First-principles data

Q: What does r2SCAN+U+rVV10 shifted to the HSE06 gap give for MnIn3Br5 in I4/mcm?
A: The refractive index at 589 nm (E ⊥ c) is 2.68 and the refractive index along the c axis at 589 nm is 2.42.

Task: estimate the r2SCAN+rVV10 shifted to the HSE06 gap result for BaCeAg$_{2}$Cl$_{8}$ in P$\bar{1}$, no. 2.
Answer: n (λ = 589 nm, E at 22° to c) 1.94, RI at 589 nm (vibration direction 22° from b) 1.91 and refractive index for 589 nm light polarised at an angle of 39° to the a-axis 2.18

Task: estimate the r2SCAN+rVV10 shifted to the HSE06 gap result for Cs$_{2}$NpO$_{2}$Br$_{4}$ in C2/m, no. 12.
Answer: n (λ = 589 nm, E at 51° to c) 1.79, refractive index for 589 nm light polarised at an angle of 38° to the a-axis 1.93 and index of refraction along b at a wavelength of 589 nm 1.96

Q: What does r2SCAN shifted to the HSE06 gap give for Pr$_{2}$O$_{2}$Te in I4/mmm, no. 139?
A: The refractive index at 589 nm (E ⊥ c) is 2.74 and the refractive index along the c axis at 589 nm is 2.46.

Q: What does r2SCAN shifted to the HSE06 gap give for Rb$_{2}$K$_{2}$IrO$_{4}$ in C2/m, no. 12?
A: The refractive index for 589 nm light polarised at an angle of 27° to the a-axis is 1.70, the RI at 589 nm (vibration direction 22° from b) is 2.04 and the n (λ = 589 nm, E at 46° to c) is 2.05.

Task: estimate the r2SCAN+rVV10 shifted to the HSE06 gap result for ZnSeBr in P2/m.
Answer: n (λ = 589 nm, E at 33° to c) 2.19, index of refraction along b at a wavelength of 589 nm 2.23 and refractive index for 589 nm light polarised at an angle of 47° to the a-axis 2.42

Q: What does r2SCAN+rVV10 shifted to the HSE06 gap give for Ba$_{2}$SiPo$_{2}$S$_{2}$ in P2$_{1}$/m, no. 11?
A: The index of refraction along b at a wavelength of 589 nm is 2.67, the index of refraction for 589 nm light polarized perpendicular to the bc-plane is 2.76 and the refractive index along the c axis at 589 nm is 3.18.

Task: estimate the r2SCAN shifted to the HSE06 gap with spin–orbit coupling result for Li$_{6}$UO$_{6}$ in R$\bar{3}$m, no. 166.
Answer: refractive index at 589 nm (E ⊥ c) 1.82 and refractive index along the c axis at 589 nm 1.74

Task: estimate the r2SCAN shifted to the HSE06 gap result for PuHfF7 in P21.
Answer: refractive index for 589 nm light polarised at an angle of 26° to the a-axis 1.49, index of refraction along b at a wavelength of 589 nm 1.50 and n (λ = 589 nm, E at 38° to c) 1.50

Task: estimate the r2SCAN+rVV10 shifted to the HSE06 gap result for MgF$_{2}$·2H$_{2}$O in C2/m, no. 12.
Answer: n (λ = 589 nm, E at 30° to c) 1.39, index of refraction along b at a wavelength of 589 nm 1.44 and refractive index for 589 nm light polarised at an angle of 42° to the a-axis 1.46

Task: estimate the r2SCAN+rVV10 shifted to the HSE06 gap result for Pb$_{4}$SnPoS$_{4}$ in R3m, no. 160.
Answer: refractive index at 589 nm (E ⊥ c) 5.47 and refractive index along the c axis at 589 nm 5.21

Q: What does r2SCAN+rVV10 shifted to the HSE06 gap give for ordered Rb$_{1.5}$Na$_{0.5}$AgSb in Pm, no. 6?
A: The n (λ = 589 nm, E at 36° to c) is 2.95, the refractive index for 589 nm light polarised at an angle of 49° to the a-axis is 3.92 and the index of refraction along b at a wavelength of 589 nm is 4.18.